DFT results

Formula	Space group	System	Method	Remark	Result	experimental value
NaZn4P3	R-3m	-	r²SCAN	-	field gradient Vzz (Na) -0.24 ×10²¹ V/m²; field gradient's asymmetry (Na) 0.00; quadrupole coupling size (Na) 0.607 MHz; highest NQR line (Na) 0.304 MHz	-
silver (Ag)	R-3m	-	r²SCAN	-	plasma frequency 9.21 eV; rms Fermi velocity 14.4 ×10⁵ m/s; resistivity times mean free path 8.56 ×10⁻¹⁶ Ω m²; lowest plasma frequency 9.20 eV; highest plasma frequency 9.23 eV; resistivity times mean free path along best axis 8.28 ×10⁻¹⁶ Ω m²	Ag (Fm-3m): plasma energy 9 eV
Li4RhIn	P21/m	-	r²SCAN	-	colour CIELAB (L*) 82; colour CIELAB (a*) 3; colour CIELAB (b*) 3; colour CIELAB (C*) 4	-
Hf6ZrTi2 (10-10)	P6/mmm	film thickness 8.4 Å	PBEsol	-	surface energy 2.11 J/m2	-
Zn3Ga2Se6	R3	-	PET-MAD-S 1.6 (machine-learned potential)	-	elastic constant C44 22.92 GPa; Poisson's ratio (Hill average) 0.256; longitudinal speed of sound in a polycrystal 3.924 km/s; transverse speed of sound in a polycrystal 2.248 km/s; elastic Debye temperature 257.9 K	-
Cs2AuI5 (100)	I4mm	-	r2SCAN+rVV10	about 1.2 eV less on a face of like energy	surface semilocal electron affinity 4.90 eV; surface semilocal ionisation energy 5.73 eV	-
BaYMnS4	P-1	-	r²SCAN	-	electrons per atom (filled shells, Ba 5p) 6.0; band centre from the valence band top (filled shells, Ba 5p) -12.63 eV; electrons per atom (filled shells, Y 4d) 1.8; electrons per atom (filled shells, Mn 3d) 5.4; band centre from the valence band top (filled shells, Mn 3d) -2.81 eV; electrons per atom (filled shells, S 3p) 4.9	-
Na2TlBr5	Cmcm	-	r2SCAN+rVV10	-	nearest neighbours (Tl–Br) 2.66 Å; nearest neighbours (Na–Br) 2.87 Å	-